{"compound": "AgBiZrS4", "space_group": "Imma", "system": "electrons", "method": "HSE06 with spin–orbit coupling", "Seebeck coefficient at 600 K and a carrier concentration of 1e+18 cm⁻³ [uV/K]": -556, "Seebeck coefficient at 600 K and a carrier concentration of 1e+19 cm⁻³ [uV/K]": -361, "Seebeck coefficient at 600 K and a carrier concentration of 1e+20 cm⁻³ [uV/K]": -185, "Seebeck coefficient at 600 K and a carrier concentration of 1e+21 cm⁻³ [uV/K]": -48}
{"compound": "tetragonal Sn2Ag2La", "space_group": "I4/mmm", "method": "DFT-PBEsol", "remark": "without LO-TO splitting", "maximum zone-center phonon frequency (no LO-TO splitting) [cm^-1]": 199}
{"compound": "cubic Mo4HfSc", "space_group": "F-43m", "method": "DFT-r2SCAN", "imaginary dielectric function ε_2 (interband only) at 3 eV": 21, "imaginary dielectric function ε_2 (interband only) at 5 eV": 11}
{"compound": "tetragonal AlCu6Si", "space_group": "P4/mmm", "method": "DFT-r2SCAN", "NN Cu–Cu separation [Å]": 2.53, "shortest Cu–Si bond length [Å]": 2.53, "shortest Cu–Al bond length [Å]": 2.56}
{"compound": "rhombohedral Bi2Se2S", "space_group": "R-3m", "method": "r2SCAN+rVV10", "percent change in lattice parameter a per 1% change in volume": 0.15, "percent change in lattice parameter c per 1% change in volume": 0.70}
{"compound": "tetragonal Ga2InPtLa", "space_group": "P4/nmm", "method": "DFT-r2SCAN", "unscreened Drude ħω_p [eV]": 4.71, "smallest principal Drude plasma energy ħω_p [eV]": 2.87, "lowest plasmon frequency [eV]": 12.99, "−ε_1/ε_2 at 633 nm": 0.14, "total solar absorptance of an opaque surface [%]": 39, "light transmittance τ_v of a 10 nm layer [%]": 20}
{"compound": "ZB indium arsenide", "system": "point defect Te(As)", "method": "DFT-HSE06", "donor level (0/+) above E_v [eV]": 0.43, "donor level (0/+) below E_c [eV]": 0.00}
{"compound": "tetragonal Ni5Fe3", "space_group": "P4/mmm", "system": "at 9 GPa", "method": "DFT (LDA)", "net magnetization [μB/atom]": 1.30}
{"compound": "β-silicon nitride", "space_group": "P6_3/m", "system": "(B(Si) + Al(Si)) complex", "method": "DFT-HSE06", "remark": "the host may rearrange around Al_Si–B_Si(+1)", "pair binding energy for Fermi level at the valence band maximum (isolated defects minus complex) [eV]": 1.03}
{"compound": "hexagonal BiPtBa", "space_group": "P6_3/mmc", "method": "r2SCAN+rVV10", "V/N [Å3/atom]": 30.9}
{"compound": "cubic Sr3SbI3", "space_group": "Pm-3m", "method": "r2SCAN+rVV10", "shortest Sr–I bond length [Å]": 3.32, "shortest Sr–Sb bond length [Å]": 3.32}
{"compound": "monoclinic SnMoHf2Te6S2", "space_group": "P2/m", "method": "rev-vdW-DF2", "D(E) averaged from about 0.4 eV below to about 0.4 eV above E_F [states/eV per atom]": 0.528, "spin polarization near the Fermi level [%]": 14.31, "max. atomic spin moment m_s [μ_B]": 1.228}
{"compound": "crystalline Au electrode on ZrO2", "method": "DFT-r2SCAN", "remark": "a learned potential made the glass", "vacuum work function of the electrode cleaved from the insulator [eV]": 5.264, "unrelaxed work of separation [J m-2]": 0.383}
{"compound": "orthorhombic MoTaB2", "space_group": "Amm2", "method": "DFT-r2SCAN", "Ta 5d partial density of states at the Fermi level per eV per Ta atom": 0.54, "Mo 4d partial density of states at the Fermi level per eV per Mo atom": 0.69, "B 2p partial density of states at the Fermi level per eV per B atom": 0.097}
{"compound": "monoclinic VSe3", "space_group": "P2_1/m", "system": "at 600 K", "method": "r2SCAN+rVV10", "median MFP of heat-carrying phonons [nm]": 16, "median speed of heat-carrying phonons [km/s]": 1.9, "median lifetime of heat-carrying phonons [ps]": 6.6}
{"compound": "I-42d CdGeAs2(110) on Pna21 BiInO3(100)", "method": "r2SCAN+rVV10 with HSE06 band edges", "E_v(CdGeAs2) - E_v(BiInO3) [eV]": 1.89}
{"compound": "cubic TiN(100)/rhombohedral KSmS2(0001) interface, fit 2", "method": "r2SCAN+rVV10", "smallest cross-interface atomic separation [Å]": 3.11, "potential step due to the interface dipole [eV]": 0.619}
{"compound": "trigonal RaBAsO5", "space_group": "P3_121", "method": "DFT-r2SCAN", "average volume of radium atoms by Bader partitioning [Å3]": 27.4, "average volume of boron atoms by Bader partitioning [Å3]": 1.2, "average volume of arsenic atoms by Bader partitioning [Å3]": 8.0, "average volume of oxygen atoms by Bader partitioning [Å3]": 15.8}
{"compound": "HfPdCu", "space_group": "P4/nmm", "method": "DFT-PBEsol", "calculated bandgap [eV]": 0.00}
{"compound": "monoclinic Cs2Np2PO4F7", "space_group": "P2_1/c", "method": "DFT-HSE06", "calculated bandgap [eV]": 3.47}
{"compound": "monoclinic BiBa2SbO6", "space_group": "C2/m", "method": "DFT-PBEsol", "remark": "doubtful", "conduction-band effective mass [m_e]": 0.35}
{"compound": "Y2Zn3Ga", "space_group": "Pmm2", "method": "DFT-r2SCAN", "unscreened Drude ħω_p [eV]": 4.98, "smallest principal Drude plasma energy ħω_p [eV]": 4.09, "lowest plasmon frequency [eV]": 13.83, "−ε_1/ε_2 at 633 nm": 0.57, "total solar absorptance of an opaque surface [%]": 42, "light transmittance τ_v of a 10 nm layer [%]": 43}
{"compound": "rhombohedral In3ZnNa3Cl8", "space_group": "R-3m", "method": "r2SCAN+rVV10", "hole effective mass m_h* in the (001) plane [m_e]": 4.6, "c-axis hole effective mass [m_e]": 0.54}
{"compound": "orthorhombic ScCoO3", "space_group": "Pnma", "method": "r2SCAN+U", "DOS effective mass m_d* of the conduction band [m_e]": 4.5, "effective DOS N_c (T = 300 K) [cm⁻³]": 2.4e+20, "energy separation to the next conduction band [eV]": 0.00, "m_h* [m_e]": 4.2, "hole density-of-states effective mass [m_e]": 7.6, "valence band effective density of states N_v at 300 K [cm⁻³]": 5.3e+20}